Simulation summary

r2SCAN predicts that Ru₇W (P6̄m2) (calculated at 600 K) has a third-order force as a percentage of the second-order force for classical thermal displacements of 17, a percentage of the inverse lifetime of heat-carrying phonons due to four-phonon collisions of 22 and an off-diagonal contribution to lattice thermal conductivity in percent of 2.